Calculated properties

- CuPt-ordered In2AsSb in R3m: DFT-PBE volume of the unit cell (hexagonal axes) 396.3 Å³, number of atoms in the cell 12, volume per atom 33.03 Å³
- Na2 Sb2 Se3 Te1 in P1: hybrid DFT (HSE06) volume of the unit cell 231.4 Å³, number of atoms in the cell 8
- As2 Bi4 Po6 Se3 in C2/m: PET-MAD-S 1.6+D3(BJ) (machine-learned potential) volume of the unit cell (Z = 2) 973.5 Å³
- Ga2 La1 Si2 in P-3m1: BEEF-vdW volume of the unit cell (Z = 1) 111.0 Å³
- Hf3InN4 in Pm-3m: DFT (r2SCAN) volume of the unit cell (8 atoms) 96.07 Å³
- Mo1 S3 Te1 W1 in Pm: HSE06+D3 volume of the unit cell 236.1 Å³, number of atoms in the cell 12
- Co2 Ge1 Li1 in I4/mmm: DFT-PBEsol volume of the unit cell 84.32 Å³, number of formula units Z 2, volume per atom 10.54 Å³
- O4 V1 Yb2 in I4_1/acd: r2SCAN+U volume of the unit cell (56 atoms) 679.8 Å³
- In1 Mg2 Y3 in P4/mmm: r2SCAN+D3(BJ)-ATM volume of the unit cell (Z = 1) 160.9 Å³
- CrB-type ScSi in Cmcm: PET-OMat-S (machine-learned potential) volume of the unit cell (Z = 4) 145.3 Å³, volume per atom 18.16 Å³
- Ir4 Ni1 in I4/m: DFT (r2SCAN) volume of the unit cell 136.3 Å³, number of atoms in the cell 10
- Au1 Pd1 Zr4 in Cmmm: optPBE-vdW volume of the unit cell 251.0 Å³, number of formula units Z 2
- Ir3 La1 Si2 in P6/mmm: PET-MAD-S 1.6 (machine-learned potential) volume of the unit cell (6 atoms) 101.1 Å³
- Bi2 Mg2 O7 in C2/m: optB86b-vdW+U volume of the unit cell (22 atoms) 331.5 Å³
- Ge1 Ni1 Pd1 Si1 in Pmn2_1: DFT-PBE volume of the unit cell (8 atoms) 115.6 Å³
- Ge1 Si1 in P6_3mc: DFT-PBEsol volume of the unit cell 171.3 Å³, number of atoms in the cell 8
- Ti5 W2 in I4/mmm: DFT (r2SCAN) volume of the unit cell (Z = 2) 236.8 Å³
- Al2 Zr1 in P6/mmm: rSCAN volume of the unit cell 53.70 Å³, number of atoms in the cell 3
- Lu2ZnS4 in Fd-3m: DFT-PBE volume of the unit cell (Z = 8) 1273 Å³
- Ge2 Li1 Sb1 Te4 in R3m: r2SCAN+rVV10 volume of the unit cell (hexagonal axes) 658.3 Å³, number of atoms in the cell 24
- Ga1 S9 Sb1 Sm4 in Aea2: OFR2 volume of the unit cell 2684 Å³, number of formula units Z 8, volume per atom 22.37 Å³
- Al1 H3 S3 in P2_12_12_1: DFT-PBE volume of the unit cell 405.3 Å³, number of atoms in the cell 28
- HoMo2SbO9 in C2/c: DFT (r2SCAN) volume of the unit cell (104 atoms) 1602 Å³
- O1 Sn1 Ti2 in P6_3/mmc: DFT (r2SCAN) volume of the unit cell (Z = 2) 117.5 Å³